DFT results

Cd1 Pb1 Se4 Sn2 [C2/m, No. 12] by r2SCAN+rVV10 → unit-cell volume 423.1 Å³, number of formula units Z 2
La2 Rb2 S1 Se3 [P3m1, No. 156] by PBEsol → unit-cell volume 256.9 Å³, number of atoms in the cell 8
C6 Nb1 Ta5 [P-3m1, No. 164] by PBEsol → unit cell volume (12 atoms) 131.4 Å³
N4 Zr3 [I-43d, No. 220] by PET-MAD-S 1.6 (machine-learned potential) → unit cell volume (28 atoms) 442.5 Å³, volume per atom 15.80 Å³
Co2C [P-31m] by PET-OMat-S (machine-learned potential) → unit cell volume (Z = 3) 81.94 Å³, volume per atom 9.104 Å³
CsLi2SeBr [I4mm] by r2SCAN+rVV10 → unit cell volume 267.1 Å³, number of formula units Z 2
SrFe2O6 [P63/mcm] by r2SCAN (remark: not the ground state) → cell volume V (Z = 2) 223.2 Å³, volume per atom 12.40 Å³
Y4AsSe3 [I4/mmm] by r2SCAN → unit-cell volume 385.8 Å³, number of atoms in the cell 16
Mg2ZnSe2S [Cmc21] by r2SCAN → volume of the unit cell 572.9 Å³, number of formula units Z 4
WAl3 [P4/mmm] by PBEsol → cell volume (Z = 1) 62.22 Å³
In3 La1 S6 [P21/m, No. 11] by r2SCAN → conventional cell volume (20 atoms) 452.6 Å³, volume per atom 22.63 Å³
Zr4Nb3 [I4/mmm] by PET-OMat-S (machine-learned potential) → unit cell volume (Z = 2) 289.9 Å³